Computed values

Ca<sub>5</sub>Sr<sub>5</sub>Ba<sub>2</sub> (C2/m) / r2SCAN (remark: metallic, and in good metals electrons carry most of the heat) / bulk over shear modulus 2.28 / longitudinal sound speed 2.88 km/s / transverse sound speed 1.52 km/s / mean sound speed 1.70 km/s / Debye temperature 135 K / minimum lattice thermal conductivity 0.24 W/(m K)
YMgZnGa (F-43m) / r2SCAN (remark: metallic, and in good metals electrons carry most of the heat) / bulk over shear modulus 1.72 / longitudinal sound speed 4.72 km/s / transverse sound speed 2.70 km/s / mean sound speed 3.00 km/s / Debye temperature 329 K / minimum lattice thermal conductivity 0.77 W/(m K)
CuFeSb<sub>4</sub> (P2/m) / r2SCAN (remark: metallic, and in good metals electrons carry most of the heat) / bulk over shear modulus 2.25 / longitudinal sound speed 3.76 km/s / transverse sound speed 1.99 km/s / mean sound speed 2.22 km/s / Debye temperature 235 K / minimum lattice thermal conductivity 0.54 W/(m K)
W<sub>3</sub>Ta (Cmmm) / r2SCAN (remark: metallic, and in good metals electrons carry most of the heat) / bulk over shear modulus 2.23 / longitudinal sound speed 4.98 km/s / transverse sound speed 2.63 km/s / mean sound speed 2.94 km/s / Debye temperature 346 K / minimum lattice thermal conductivity 0.89 W/(m K)